monoclinic LuRhF7 [P21]
functional: r2SCAN
depth of the opposite-spin VBM below the overall VBM: 0.27 eV
width of the fully spin-polarized energy window above the CBM: 1.96 eV

monoclinic (N2H6)(H2PO4)2 [P21/c]
functional: r²SCAN+rVV10
electron effective mass m*: 0.73 m0

tetragonal ordered BeSe0.5S0.5 [P-4m2]
functional: r2SCAN
average vibrational frequency of the beryllium atoms: 493 cm-1
average vibrational frequency of the selenium atoms: 179 cm-1
average vibrational frequency of the sulfur atoms: 287 cm-1

anorthite (CAS2) [P-1], Al-on-Ca antisite defect (Al_Ca), site 2i at 0.19 0.08 0.08, in the growth that favours it most
functional: r²SCAN with HSE06 band edges
energy of defect formation with the Fermi level at the gap centre: 2.17 eV

tetragonal thorium oxytelluride [P4/nmm], temperature: 600, bands: hse06, carriers: holes, doping: 19
functional: phonons at Γ and the response to a field (r²SCAN+rVV10)
static dielectric constant ε_s (AMSET input): 26.7
effective polar-mode energy E_po: 36 meV

Nb3Os contact on SiGe (110)
functional: r2SCAN
interfacial energy per unit area (γ_int): 0.58 J m⁻²

orthorhombic TiAsTe [Immm]
functional: r²SCAN+DMFT at 600 K with a fixed double counting, paramagnetic
theoretical paramagnetic-phase band gap from dynamical mean-field theory: 0.0 eV
mass enhancement m*/m from DFT+DMFT: 1.10
instantaneous local moment from dynamical mean-field theory: 1.569 μB
long-time local moment from DMFT: 0.06 μB

rhombohedral Hf2AsTe2 [R-3m]
functional: r²SCAN+rVV10
V_zz at the Hf nucleus: -6.19 ×10²¹ V/m²
η_Q(Hf): 0.00
magnitude of the Hf quadrupole coupling constant: 504 MHz
highest Hf NQR frequency: 108 MHz
V_zz at the As nucleus: -2.02 ×10²¹ V/m²
η_Q(As): 0.00

La2RhCu [P21/m]
functional: r2SCAN
V_zz at the Rh nucleus: 4.99 ×10²¹ V/m²
η_Q(Rh): 0.31
V_zz at the Cu nucleus: 4.26 ×10²¹ V/m²
η_Q(Cu): 0.63
magnitude of the Cu quadrupole coupling constant: 22.6 MHz
highest Cu NQR frequency: 12.1 MHz

(01-18) rhombohedral Er4Sb3Se surface [R-3m]
functional: r²SCAN+rVV10
surface energy: 0.74 J m⁻²

hexagonal Na6MgS4 [P63mc], Mg-on-Na antisite defect (Mg_Na), site 6c at 0.15 0.85 0
functional: r²SCAN with HSE06 band edges
(1+/0) charge transition level above the VBM: 3.49 eV
(1+/0) charge transition level below the CBM: 0.07 eV

tetragonal Pd5AuP [P4/mmm]
functional: r2SCAN
density ρ: 11.73 g cm⁻³
average nearest-neighbor distance: 2.515 Å
lattice parameter a: 3.936 Å
c-axis length: 6.946 Å
avg. NN distance at the P site (8 neighbors): 2.407 Å